YGdO3 in Ia-3, random alloy by hybrid DFT (HSE06) => calculated energy gap 5.38 eV
YRhCuSi2 in I-4m2 by DFT (PBEsol) => calculated energy gap 0.00 eV
AgScSnSe3 in Pnma by r2SCAN+rVV10 => calculated energy gap 0.99 eV
AgZnF3 in P4/mbm by hybrid DFT (HSE06) => calculated energy gap 3.37 eV
CuAg7 in R-3m by DFT (r2SCAN) => calculated energy gap 0.00 eV
YPdCuSi2 in I-4m2 by DFT (r2SCAN) => calculated energy gap 0.00 eV
Ra2BaIrO6 in C2/m by hybrid DFT (HSE06) => calculated energy gap 1.96 eV
K2LiZnBr5 in Cmc21 by hybrid DFT (HSE06) => calculated energy gap 4.18 eV
AgGaCr2O8 in P-3 by hybrid DFT (HSE06) => calculated energy gap 3.10 eV
trifluorophenylboronic acid in P-1 by hybrid DFT (HSE06) => calculated energy gap 4.59 eV
Co2GaSe4 in Fd-3m by hybrid DFT (HSE06) => calculated energy gap 0.00 eV
MgSc2CSn in P4/mmm by DFT (PBEsol) => calculated energy gap 0.00 eV
YSc2AlN4 in C2/m by DFT (PBEsol) => calculated energy gap 0.23 eV
VRh6Ge in P4/mmm by DFT (r2SCAN) => calculated energy gap 0.00 eV
TlPuSn2Br8 in P2/m by r2SCAN+rVV10 => calculated energy gap 1.02 eV
LiMn3S6 in C2/m by hybrid DFT (HSE06) => calculated energy gap 0.57 eV
ZrSnSe4 in Imm2 by r2SCAN+rVV10 => calculated energy gap 0.49 eV
CaMnF6 in R-3m, at the lattice parameters of SrMnF6 by r2SCAN+rVV10 => calculated energy gap 3.24 eV
K2BaUI8 in P2/m by r2SCAN+U => calculated energy gap 1.01 eV
MgS2 in Pnnm by TASK => calculated energy gap 2.87 eV
Li2PbUO6 in R3 by hybrid DFT (HSE06) => calculated energy gap 2.84 eV
MgZnAsH in R-3m by TASK => calculated energy gap 2.13 eV
Zn4Al in C2/m by hybrid DFT (HSE06) => calculated energy gap 0.00 eV
ScB3O6 in C2 by hybrid DFT (HSE06) => calculated energy gap 6.21 eV